## As2Ga4GeTe (I-42m)
AMSET without the carriers' screening of phonons (r²SCAN's bands fitted to HSE06's, with spin-orbit coupling) results
mobility of holes at 600 K by AMSET: 147 cm²/(V s)
peak power factor with holes at 600 K by AMSET: 33.5 μW/(cm K²)
Seebeck coefficient with 10¹⁹ holes per cm³ at 600 K by AMSET: 333 μV/K
peak figure of merit with holes at 600 K for an assumed lattice: 1.01
mobility of holes at 600 K by AMSET along the second-best axis: 155 cm²/(V s)
rate at which polar phonons scatter holes in the pure crystal at 600 K: 25.7 per ps

## Cu2S3SiTeZn (Cm)
AMSET without the carriers' screening of phonons (r²SCAN's bands fitted to HSE06's, with spin-orbit coupling) results
mobility of holes at 600 K by AMSET: 14 cm²/(V s)
peak power factor with holes at 600 K by AMSET: 19.0 μW/(cm K²)
Seebeck coefficient with 10¹⁹ holes per cm³ at 600 K by AMSET: 495 μV/K
peak figure of merit with holes at 600 K for an assumed lattice: 0.78
mobility of holes at 600 K by AMSET along the second-best axis: 7 cm²/(V s)
rate at which polar phonons scatter holes in the pure crystal at 600 K: 133.2 per ps